First-principles data

At the r2SCAN level, monoclinic Sc5O5N in C2/m, no. 12 shows a Fermi-level DOS projected onto Sc 3d orbitals (per eV per Sc atom) of 0.51, a Fermi-level DOS projected onto O 2p orbitals (per eV per O atom) of 0.037 and a Fermi-level DOS projected onto N 2p orbitals (per eV per N atom) of 0.042.

At the r2SCAN level, orthorhombic TiPdP in Pnma, no. 62 shows a Fermi-level DOS projected onto Ti 3d orbitals (per eV per Ti atom) of 1.03, a Fermi-level DOS projected onto Pd 4d orbitals (per eV per Pd atom) of 0.17 and a Fermi-level DOS projected onto P 3p orbitals (per eV per P atom) of 0.090.

At the r2SCAN level, orthorhombic Hf3ZnN in Cmcm, no. 63 shows a Fermi-level DOS projected onto Hf 5d orbitals (per eV per Hf atom) of 0.85, a Fermi-level DOS projected onto Zn 3d orbitals (per eV per Zn atom) of 0.035 and a Fermi-level DOS projected onto N 2p orbitals (per eV per N atom) of 0.048.

According to r2SCAN, tetragonal CoNi2Rh9 in P4/mmm, no. 123 has a Fermi-level DOS projected onto Co 3d orbitals (per eV per Co atom) of 0.67, a Fermi-level DOS projected onto Ni 3d orbitals (per eV per Ni atom) of 0.68 and a Fermi-level DOS projected onto Rh 4d orbitals (per eV per Rh atom) of 0.88.

At the r2SCAN level, trigonal MoCr3Ga2C2 in P3m1, no. 156 shows a Fermi-level DOS projected onto Mo 4d orbitals (per eV per Mo atom) of 0.53, a Fermi-level DOS projected onto Cr 3d orbitals (per eV per Cr atom) of 0.36, a Fermi-level DOS projected onto Ga 4s orbitals (per eV per Ga atom) of 0.005, a Fermi-level DOS projected onto Ga 4p orbitals (per eV per Ga atom) of 0.086 and a Fermi-level DOS projected onto C 2p orbitals (per eV per C atom) of 0.041.

At the r2SCAN level, orthorhombic Sr3ZnIn2 in Cmmm, no. 65 shows a Fermi-level DOS projected onto Sr 4d orbitals (per eV per Sr atom) of 0.52, a Fermi-level DOS projected onto Zn 3d orbitals (per eV per Zn atom) of 0.004, a Fermi-level DOS projected onto In 5s orbitals (per eV per In atom) of 0.032 and a Fermi-level DOS projected onto In 5p orbitals (per eV per In atom) of 0.63.

At the r2SCAN level, orthorhombic Sr2RhIrSn4 in Amm2, no. 38 shows a Fermi-level DOS projected onto Sr 4d orbitals (per eV per Sr atom) of 0.31, a Fermi-level DOS projected onto Rh 4d orbitals (per eV per Rh atom) of 0.48, a Fermi-level DOS projected onto Ir 5d orbitals (per eV per Ir atom) of 0.50, a Fermi-level DOS projected onto Sn 5s orbitals (per eV per Sn atom) of 0.068 and a Fermi-level DOS projected onto Sn 5p orbitals (per eV per Sn atom) of 0.33.

At the r2SCAN level, monoclinic Ca3Pt2Zn4 in C2/m, no. 12 shows a Fermi-level DOS projected onto Ca 3d orbitals (per eV per Ca atom) of 0.43, a Fermi-level DOS projected onto Pt 5d orbitals (per eV per Pt atom) of 0.17 and a Fermi-level DOS projected onto Zn 3d orbitals (per eV per Zn atom) of 0.007.

At the r2SCAN level, tetragonal ScTi2Zn3 in P4/mmm, no. 123 shows a Fermi-level DOS projected onto Sc 3d orbitals (per eV per Sc atom) of 0.66, a Fermi-level DOS projected onto Ti 3d orbitals (per eV per Ti atom) of 0.70 and a Fermi-level DOS projected onto Zn 3d orbitals (per eV per Zn atom) of 0.010.

At the r2SCAN level, tetragonal MnRh6Ir in P4/mmm, no. 123 shows a Fermi-level DOS projected onto Mn 3d orbitals (per eV per Mn atom) of 0.43, a Fermi-level DOS projected onto Rh 4d orbitals (per eV per Rh atom) of 0.94 and a Fermi-level DOS projected onto Ir 5d orbitals (per eV per Ir atom) of 1.20.

According to r2SCAN, cubic Mn2IrSi in F-43m, no. 216 has a Fermi-level DOS projected onto Mn 3d orbitals (per eV per Mn atom) of 0.62, a Fermi-level DOS projected onto Ir 5d orbitals (per eV per Ir atom) of 0.58 and a Fermi-level DOS projected onto Si 3p orbitals (per eV per Si atom) of 0.35.

At the r2SCAN level, triclinic Co7Al12 in P-1, no. 2 shows a Fermi-level DOS projected onto Co 3d orbitals (per eV per Co atom) of 0.56 and a Fermi-level DOS projected onto Al 3p orbitals (per eV per Al atom) of 0.13.